{"compound": "Fe4Al3Ge", "space_group": "P4/mmm", "method": "DFT (r2SCAN)", "resistivity–mean free path product along the worst axis [×10⁻¹⁶ Ω m²]": 18.6}
{"compound": "Co2SeS", "space_group": "P2", "method": "r2SCAN+rVV10", "resistivity–mean free path product along the worst axis [×10⁻¹⁶ Ω m²]": 63.0}
{"compound": "ScNiIn2", "space_group": "Cmcm", "method": "DFT (r2SCAN)", "resistivity–mean free path product along the worst axis [×10⁻¹⁶ Ω m²]": 28.4}
{"compound": "rhombohedral Hf3Co4Zn", "space_group": "R-3m, #166", "method": "DFT (r2SCAN)", "resistivity–mean free path product along the worst axis [×10⁻¹⁶ Ω m²]": 19.1, "spin polarization P of the electric current [%]": 77}